DFT results

We ran HSE06 on CuBi2F8 (No. 12) and found that its heat of formation is -2.27 eV/atom.
We ran r²SCAN on SnPbSi2O8 (No. 12) (constrained to the SnGeSi2O8 lattice) and found that its avg. NN distance rNN is 1.783 Å and its mean distance d_avg of the 6 nearest atoms from the Pb site is 2.057 Å.
When Cr3MnIr12 (P4/mmm) is calculated with r²SCAN, the bulk modulus K is 310 GPa.
We ran r²SCAN+rVV10 on C2H6N2O (No. 19) and found that its energy above the convex hull is 244 meV per atom, its atomisation energy per atom is 4.06 eV/atom and its density ρ is 1.39 g cm⁻³.
When Ca2FeIr2 (No. 71) is calculated with r²SCAN, the density of states at the Fermi energy including spin-orbit interaction is 0.77 per eV per atom and the spin-orbit-corrected cohesive energy E_coh is 4.66 eV/atom.
When Sc4Fe2NiBe (R-3m) is calculated with r²SCAN, the total magnetic moment per atom is 0.33 Bohr magnetons per atom.
We ran r²SCAN on a dilute C solute on Se's site in Cu3SbSe4 (I-42m) and found that its dissolution enthalpy under solute-saturated conditions is 3.23 eV and its volume change is -26.3 Å³ per solute atom.
When NaCaPt2Ge (No. 5) is calculated with r²SCAN, the G is 37 GPa and the Young's modulus of elasticity is 94 GPa.
We ran r²SCAN on Li2BiIO6 (No. 148) and found that its calculated minimum direct band gap with spin-orbit coupling is 2.63 eV.
When Sr2Ca2Ga3 (No. 12) is calculated with r²SCAN, the imaginary dielectric function ε2 (interband only) at 3 eV is 5.7 and the imaginary dielectric function ε2 (interband only) at 5 eV is 3.4.
When Mn3Ge (Pmmn) is calculated with r²SCAN, the imaginary dielectric function ε2 (interband only) at 3 eV is 16 and the imaginary dielectric function ε2 (interband only) at 5 eV is 11.
We ran MACE-MPA-0 (machine-learned potential) on CrAu2Ni (No. 119) (uniaxially strained by -1.2% along [110]) and found that its V/N is 15.4 A^3/atom.
When BaAg2Ga (No. 166) is calculated with r²SCAN, the per-atom electron population of the occupied Ba(5p) states is 6.0, the mean energy of the filled barium 5p states measured from the Fermi level is -14.21 eV, the per-atom electron population of the occupied Ag(4d) states is 9.8, the mean energy of the filled silver 4d states measured from the Fermi level is -5.09 eV, the per-atom electron population of the occupied Ga(4s) states is 1.5 and the mean energy of the filled gallium 4s states measured from the Fermi level is -6.33 eV.
We ran r²SCAN on YbSe2 (Pa-3) and found that its G is 17 GPa and its Young's modulus of elasticity is 45 GPa.
We ran r²SCAN with spin–orbit coupling on holes in filled skutterudite CeFe4P12 (Im-3) (remark: The undoped crystal's own electrons and holes change the coefficient by 10 μV/K or more up to 10¹⁹ per cm³ at 600 K and up to 10²⁰ at 900 K, and the second set's often at heavier doping and lower temperature too. Those values hang on the gap, and on giving electrons and holes the same relaxation time. r2SCAN usually makes a gap too narrow) and found that its Seebeck coefficient α for a doping density of 1e+18/cm³ at 600 K is 423 μV K⁻¹, its Seebeck coefficient α for a doping density of 1e+19/cm³ at 600 K is 381 μV K⁻¹, its Seebeck coefficient α for a doping density of 1e+20/cm³ at 600 K is 222 μV K⁻¹ and its Seebeck coefficient α for a doping density of 1e+21/cm³ at 600 K is 69 μV K⁻¹.
When V_S^0 in BaYCuS3 (No. 63) (S-rich growth conditions, 4c site at fractional coordinates (0, 0.93, 0.25)) is calculated with r²SCAN, the unrelaxed E_form is 4.59 eV and the net moment change is 0.0 μB.
When BaHo2ZnO5 (Pnma) is calculated with r²SCAN, the Bader partial charge averaged over Ba sites is 1.54 e, the Bader partial charge averaged over Ho sites is 2.15 e, the Bader partial charge averaged over Zn sites is 1.23 e and the Bader partial charge averaged over O sites is -1.41 e.
We ran r²SCAN+rVV10 on C7H5Cl2NO (Cc) and found that its per-atom electron population of the occupied C(2p) states is 2.6, its band center ε_2p − E_VBM of occupied C states is -5.04 eV, its per-atom electron population of the occupied H(1s) states is 0.7, its band center ε_1s − E_VBM of occupied H states is -6.27 eV, its per-atom electron population of the occupied O(2p) states is 4.7 and its band center ε_2p − E_VBM of occupied O states is -3.34 eV.
We ran r²SCAN on ScAsO3 (No. 160) and found that its highest infrared-active longitudinal optical mode frequency is 765 1/cm.
When RbCuAl(PO4)2 (No. 14) is calculated with r²SCAN, the a-axis electron effective mass is 20 m_e.
We ran r²SCAN+rVV10 on C3H11NO7P2Zn (P-1) and found that its effective mass of holes in a direction inclined at 13° to [11−1] is 5.8 m_e and its effective mass of holes in a direction inclined at 18° to [1−1−1] is 8.3 m_e.
We ran r²SCAN+rVV10 on P4/nmm NaMgAs(001) on Fd-3m Ge(100) and found that its work of separation W_sep is 0.682 J m⁻², its shortest nearest-neighbour distance across the interface is 2.59 Å and its interfacial dipole is -2.11 eV.
When In2Te5 (No. 12) is calculated with HSE06, the calculated smallest direct gap is 1.59 eV.
When CH4N2Se (No. 62) is calculated with r²SCAN+D3(BJ), the hole conductivity effective mass (directional harmonic mean) is 1.119 m_e.